Simulation summary

double perovskite Ca2AlNbO6(001) surface by band alignment in G0W0 (on r2SCAN's bands) (remark: from the mean of two faces 1.8 eV apart; about 2.0 eV more on a face of like energy) → surface one-shot GW electron affinity at the most stable facet 1.22 eV